Calculated properties

According to r2SCAN+SOC, La₃Y₃Zn₃AlTl₂ (Imm2, #44) has a unit cell volume (24 atoms) of 635.7 Å³.
At the rev-vdW-DF2 level, indium tribromide (P2₁/c, #14) shows a volume of the conventional unit cell of 552.1 Å³ and a number of atoms in the cell of 16.
At the GGA-PBE level, HfTaTiN3 (Imm2) shows a cell volume of 129.1 Å³, a number of formula units Z of 2 and a volume per atom of 10.76 Å³.
At the r2SCAN meta-GGA level, La₄ZnAl₂ (R-3m, #166) shows a cell volume V (hexagonal axes) of 639.4 Å³ and a number of formula units Z of 3.